DFT results

crystal & space group & case & theory & result \\
\hline
Sc5Pd2As & Fmmm & neutral As-on-Pd antisite, 32-atom cell & HSE06 & near-Fermi-level density of states (DOS, window half-width ≈ 0.4 eV) 0.590 states/eV per atom \\
LiLaMg2Ge2 & P-3m1 & - & r2SCAN & DOS(EF) 0.067 per eV per atom \\
Pb2InNpBr8 & P2/m, No. 10 & - & r2SCAN+rVV10 & separation of the two highest valence bands in the VBM spin channel 0.07 eV \\
Ba2Au2Ge & C2/m, No. 12 & - & r2SCAN & visible light transmission (VLT) through a 10 nm film 41 %; hyperbolic bandwidth 0.00 eV; average imaginary part of the interband relative permittivity (800–2500 nm) 26 \\
Zr2IrPdCu2Al2 & P-4m2, No. 115 & - & r2SCAN & mean Bader charge on zirconium atoms 1.63 e; mean Bader charge on iridium atoms -2.71 e; mean Bader charge on palladium atoms -1.84 e; mean Bader charge on copper atoms -0.66 e; mean Bader charge on aluminum atoms 1.31 e \\
Rb4Zr6BCl18 & C2/m, No. 12 & - & r2SCAN+rVV10 & mean Bader charge on rubidium atoms 0.88 e; mean Bader charge on zirconium atoms 1.98 e; mean Bader charge on boron atoms -2.35 e; mean Bader charge on chlorine atoms -0.72 e \\
YMg2P2 & P-3m1 & - & r2SCAN & DOS(EF) 0.28 per eV per atom \\
Sr2Hf7O16 & R-3, No. 148 & - & HSE06 & volume per atom 12.5 Å3/atom \\
Ra2YSbO6 & Fm-3m, No. 225 & - & BEEF-vdW & volume per atom 15.9 Å3/atom \\
Sc2Pd2Zn & Immm & - & r2SCAN & Sc-3d N(EF) per eV per Sc atom 0.93; Pd-4d N(EF) per eV per Pd atom 0.12; Zn-3d N(EF) per eV per Zn atom 0.009 \\
Lu2ZnO4 & C2/m, No. 12 & electrons in the conduction band & HSE06+SOC & S (900 K, doping 1e+18 cm⁻³) -546 μV K⁻¹; S (900 K, doping 1e+19 cm⁻³) -350 μV K⁻¹; S (900 K, doping 1e+20 cm⁻³) -166 μV K⁻¹ \\
YScO3 (001) [Pnma]/BeTe (110) [F-43m] heterointerface & - & - & r2SCAN+rVV10 with HSE06 band edges & valence band step from the substrate to the film -2.62 eV; conduction band step from the substrate to the film 1.30 eV \\
KZnPuTe3 & Cmcm, No. 63 & - & r2SCAN+rVV10 & formation enthalpy -1.14 eV atom⁻¹ \\
Pt4Ag4Ga & C2/m & - & revTPSS & ρ 14.57 g/cm³; DOS at EF 0.36 per eV per atom \\
NiRhCu2 & C2/m, No. 12 & - & r2SCAN & EFG tensor eigenvalue Vzz for Cu -0.65 ×10²¹ V/m²; ηQ(Cu) 0.95; size of the Cu NMR quadrupolar coupling CQ 3.48 MHz; highest Cu NQR frequency 1.98 MHz \\
YScGa & P-62m, No. 189 & - & r2SCAN & slope of ln(magnetic moment) vs. ln(volume) 0.21; bulk modulus (K) 68.5 GPa \\
α-quartz SiO2 & - & C at the Si position & PBE0 & (+/0) defect level above the top of the valence band 1.20 eV \\
Sr5Ga2 & C2/c, No. 15 & - & r2SCAN & formation enthalpy -0.28 eV atom⁻¹ \\
PbMgSnS3 & P3m1, No. 156 & on the lattice of PbCdSnS3 & vdW-DF2 & calculated bandgap energy 0.79 eV \\
Pt2AgSn4 & R-3m, No. 166 & - & r2SCAN & bulk modulus K 92 GPa \\
W2TiSi2C5 & R3m & +3% uniaxial strain along [0001], other dimensions held & r2SCAN & lowest optical phonon frequency at Γ (imaginary shown as negative) 51.21 1/cm \\
Sr2AgGa & P21/m, No. 11 & - & SG4 & near-Fermi-level density of states (DOS, window half-width ≈ 0.4 eV) 0.733 states/eV per atom \\
SrSn2Sb2 & R-3m, No. 166 & - & mBEEF & formation enthalpy -0.43 eV atom⁻¹ \\
La2OSeF2 & R-3m, No. 166 & - & r2SCAN & electron occupation of the 5d subshell per lanthanum atom 1.2; occupied La 5d band center relative to the valence band maximum -3.17 eV; electron occupation of the 4f subshell per lanthanum atom 0.2; occupied La 4f band center relative to the valence band maximum -2.38 eV; electron occupation of the 2p subshell per oxygen atom 4.7; occupied O 2p band center relative to the valence band maximum -2.27 eV \\